At the HSE06 hybrid DFT level, AuPd3 (Cmmm, No. 65) shows a density of states within about 0.2 eV of the Fermi level of 0.970 states/eV per atom and a mean Fermi velocity of 3.636 10⁵ m/s.
According to r2SCAN meta-GGA, Ba3Ta6Si4O26 (P-62m, No. 189) has a hole mass (in the ab plane) of 23 m_e and a hole mass (along c) of 3.3 m_e.